BaUO3 (Pm-3m): theory against experiment

Density. Experiment gives 8.25 g/cm³ (cubic perovskite). Calculations give 7.95 g/cm³ with r2SCAN.

Formation energy. Measurements give -1690 kJ/mol, or -3.503 eV/atom (formation enthalpy, cubic, 298.15 K, derived from samples BaUO3.20 and BaUO3.06, solution calorimetry). Calculations give -3.364 eV/atom with r2SCAN.